sarcopside-type Mg3(PO4)2, electron carriers / r2SCAN with spin–orbit coupling / maximum S²σ/τ at 300 K: 2.9 ×10¹⁰ W/(m K² s) / maximum S²σ/τ at 600 K: 8.0 ×10¹⁰ W/(m K² s) / maximum S²σ/τ at 900 K: 15 ×10¹⁰ W/(m K² s)
Fe3O2(O2)3 (R-3m) / r²SCAN / formation energy: -0.9 eV atom⁻¹
Nb2Pt2Ag3Pd5 (No. 8) / PBEsol / B0: 196 GPa
RbSrNpBr6 (No. 163) / r2SCAN+U / Rb 4p orbital occupancy per atom: 6.0 / occupied Rb 4p band center relative to the valence band maximum: -10.32 eV / Np 6d orbital occupancy per atom: 1.7 / Np 5f orbital occupancy per atom: 4.2 / occupied Np 5f band center relative to the valence band maximum: -0.29 eV / Br 4p orbital occupancy per atom: 5.5
Rb2LiGaF6 (No. 166) / r²SCAN / shear modulus of elasticity: 26.4 GPa / modulus of elasticity: 66.6 GPa / transverse contraction ratio: 0.26 / calculated density: 4.30 g/cm^3 / incompressibility K: 46.7 GPa / universal anisotropy factor AU: 0.19
ZrRuPdGa (I-4m2) / r²SCAN / electron-phonon resistivity at 300 K: 19 μΩ cm
Nb2CrCo3 (R-3m) / r²SCAN / principal EFG component Vzz at the Nb site: -1.56 ×10²¹ V/m² / niobium electric field gradient (EFG) asymmetry parameter: 0.06 / magnitude of the Nb quadrupole coupling constant: 12.1 MHz / highest ν_NQR(Nb): 2.02 MHz / principal EFG component Vzz at the Cr site: -1.72 ×10²¹ V/m² / chromium electric field gradient (EFG) asymmetry parameter: 0.62
HfZr2N3 (P-3m1) / PBEsol with spin–orbit coupling / plasma frequency: 8.3 eV / ⟨v_F²⟩^(1/2): 0.98 ×10⁶ m/s / logarithmic moment ωln of the Eliashberg function: 31 meV / ħω̄_2: 41 meV / Eliashberg function moment 2∫ω α²F(ω) dω: 1100 meV² / phonon energy ħω where cumulative λ(ω) reaches λ/2: 26 meV